Compound & Space group & Functional & Result \\
\hline
SnCdK2Cl6 & #146 & r2SCAN+rVV10 shifted to the HSE06 gap & n_⊥c (λ = 589 nm) 1.95; refractive index at 589 nm for light polarized along c 1.92 \\
BaNiP2O8 & #12 & r2SCAN+U shifted to the HSE06 gap & n(589 nm) at 38° from the a axis 2.16; 589 nm refractive index for polarization 33° off the c-axis 2.42; real part of the refractive index for E ∥ b at 589 nm 2.48 \\
VSrSi2O6 & #15 & r2SCAN+U shifted to the HSE06 gap & n(589 nm) at 18° from the a axis 1.75; real part of the refractive index for E ∥ b at 589 nm 1.77; 589 nm refractive index for polarization 32° off the c-axis 1.78 \\
ULa3K3Se8 & #166 & r2SCAN+rVV10 shifted to the HSE06 gap & n_⊥c (λ = 589 nm) 2.26; refractive index at 589 nm for light polarized along c 2.07 \\
Cs4CeF7 & C2/m & r2SCAN+U shifted to the HSE06 gap & real part of the refractive index for E ∥ b at 589 nm 1.46; refractive index at 589 nm nearly normal to the ab plane 1.47; n(589 nm) at 8° from the a axis 1.48 \\
NpLi2NaI6 & #146 & r2SCAN+rVV10 shifted to the HSE06 gap & n_⊥c (λ = 589 nm) 1.97; refractive index at 589 nm for light polarized along c 1.99 \\
YPb2LiSe4 & #10 & r2SCAN shifted to the HSE06 gap + spin-orbit coupling & n(589 nm) at 30° from the a axis 3.63; real part of the refractive index for E ∥ b at 589 nm 3.65; 589 nm refractive index for polarization 11° off the c-axis 3.92 \\
Pu3YRb4O12 & #139 & r2SCAN shifted to the HSE06 gap & n_⊥c (λ = 589 nm) 2.34; refractive index at 589 nm for light polarized along c 2.39 \\